## La3MgPt2AuIn2 (Amm2)
DFT (r2SCAN) results
5d orbital population per Au atom (occupied states): 9.6
band center ε_5d − EF of occupied Au states: -5.07 eV
5s orbital population per In atom (occupied states): 1.2
band center ε_5s − EF of occupied In states: -5.53 eV
5p orbital population per In atom (occupied states): 2.2
band center ε_5p − EF of occupied In states: -2.34 eV

## Y4Pt3Zn (Pmm2, #25)
DFT (r2SCAN) results
density of states at the Fermi level with spin-orbit coupling: 0.55 per eV per atom
binding energy per atom relative to free atoms (SOC included): 5.25 eV per atom

## HgNO3I (Pnma, #62), two-dimensional structure, 1 layer
DFT (LDA) results
effective mass of electrons: 1.42 m_e

## MoTeO6 (R-3, #148), H at an interstitial site (H_{i}), in equilibrium with the phases into which the crystal would decompose
r2SCAN with HSE06 band edges results
midgap formation energy: -0.68 eV

## chalcopyrite CuGaTe2 (I-42d), V substituting for Ga, 1 in 10
PBEsol+DMFT results
largest screened d-shell local moment in the paramagnetic phase: 2.514 Bohr magnetons
maximum equal-time d-shell moment: 2.816 Bohr magnetons

## B3C2N5 (P3m1)
r2SCAN+rVV10 results
magnetization M: 0.00 μ_B/atom

## amorphous Si38B32Al30 oxide
r2SCAN+rVV10 results
remark: a learned potential made the glass
volumetric mass density: 2.336 g/cc
Young modulus: 62.561 GPa
average cation coordination number: 3.734
average bond length: 1.602 Å
ΔE_form: -2.860 eV per atom

## MgCdZn2S4 (Cm, #8)
optB86b-vdW results
calculated band gap Eg: 1.88 eV

## Sr2La3CoFe4O15 (R3m, #160)
r2SCAN+U results
remark: has imaginary modes; without LO-TO splitting
ω_max(Γ): 737 cm^-1

## FeCl3 (P312), at 300 K
r2SCAN+U+rVV10 results
lattice thermal conductivity κL: 3.4 W/(m·K)
κL (isotopically pure): 3.4 W/(m·K)
phonon thermal conductivity for a grain size of 100 nm: 2.6 W/(m·K)
phononic thermal diffusivity: 2.1 mm²/s
constant-volume heat capacity: 1.66 MJ/(m³ K)
anharmonic phonon linewidth as a percentage of phonon frequency (weighted by heat capacity): 2.9

## D022 TaPd3(101) surface, terminated by half a plane of Pd, with Pd and Ta beneath
DFT (r2SCAN) results
direction-averaged surface stress (tensile positive): 2.9 N/m

## Au3Zn4Ga (P4/mmm, #123)
DFT (r2SCAN) results
ħω_p: 7.36 eV
root-mean-square Fermi velocity: 11.7 ×10⁵ m/s
ρ·λ: 11.2 ×10⁻¹⁶ Ω m²
ωp,min: 5.93 eV
largest intraband plasma frequency: 7.98 eV
ρλ along the most favorable axis: 9.84 ×10⁻¹⁶ Ω m²

## InSnSb2 (R-3m, #166)
r2SCAN+rVV10 results
EFG tensor eigenvalue Vzz for In: -0.61 ×10²¹ V/m²
quadrupole asymmetry parameter for indium: 0.00
absolute value of eQV_zz/h at the indium nucleus: 11.4 MHz
highest NQR transition frequency for In: 1.91 MHz
EFG tensor eigenvalue Vzz for Sn: 0.67 ×10²¹ V/m²
quadrupole asymmetry parameter for tin: 0.00

## K3NaHf2Se6 (C2/m, #12)
r2SCAN+rVV10 results
effective electron mass at 12° to the a* axis: 0.73 m_e
electron effective mass along b: 1.1 m_e
electron effective mass along a direction 12° from [001]: 1.3 m_e

## FePd4Au3 (P4/mmm)
DFT (r2SCAN) results
ħω_p: 5.68 eV
root-mean-square Fermi velocity: 6.46 ×10⁵ m/s
ρ·λ: 11.3 ×10⁻¹⁶ Ω m²
ωp,min: 5.01 eV
largest intraband plasma frequency: 5.98 eV
ρλ along the most favorable axis: 9.64 ×10⁻¹⁶ Ω m²

## Na3FeO3 (P2_1/c, #14)
r2SCAN+U results
Na a-axis RMS displacement at 298 K: 0.114 Å
b-axis RMS displacement of Na at 298 K: 0.117 Å
u_rms,∥c(Na, 298 K): 0.112 Å
Fe a-axis RMS displacement at 298 K: 0.077 Å
b-axis RMS displacement of Fe at 298 K: 0.084 Å
u_rms,∥c(Fe, 298 K): 0.075 Å

## Bi2Sb2Se3 (R-3m, #166)
PET-OMAD-S+D3(BJ) (machine-learned potential) results
elastic tensor component C44: 38.20 GPa
Voigt-Reuss-Hill Poisson ratio ν_VRH: 0.313

## Sc2NiGa5 (I4/mmm, #139)
DFT (r2SCAN) results
Bader volume averaged over Sc sites: 10.8 Å3
Bader volume averaged over Ni sites: 16.5 Å3
Bader volume averaged over Ga sites: 17.9 Å3

## LaCeAg2O2Te2 (P4mm, #99)
DFT (r2SCAN) results
energy above the hull (EAH): 1 meV/atom
atomisation energy per atom: 5.06 eV per atom
ρ_calc: 7.32 g/cc
DFT+SOC formation energy: -2.063 eV per atom

## Al (100)/CaHCl (001) interface
r2SCAN+rVV10 results
remark: this method failed a lab check: work of separation
work of separation: 0.225 J/m²

## Ti4CO5 (C2/m, #12)
PBEsol+DMFT results
largest screened d-shell local moment in the paramagnetic phase: 0.122 Bohr magnetons
maximum equal-time d-shell moment: 1.390 Bohr magnetons
ratio of the quasiparticle effective mass to the band mass: 1.182

## EuV(PO4)2 (C2/m, #12), 151Eu Mössbauer spectrum
DFT (r2SCAN) results
Eu Mössbauer isomer shift with respect to EuF3: -6.7 mm/s

## CuGa3P2Se2 (P-4m2, #115)
r2SCAN with independent particles and HSE06's gap, where absorption reaches 1 per μm results
photon energy at which the absorption coefficient reaches 1 μm⁻¹: 1.71 eV

## monolayer ZrNCl on Ni(111)
r2SCAN+rVV10 results
unrelaxed separation energy per unit area: 0.388 J/m²
equilibrium interlayer distance deq: 2.922 Å
contact work function: 5.072 eV
vacuum level (VL) shift due to the added sheet: -0.339 eV